{"formula": "CaCdSn(11-21) surface", "sg": "P-62m", "case": "terminated by half a layer of CdSn over 2 Sn", "xc": "r2SCAN", "work function φ [eV]": 4.28}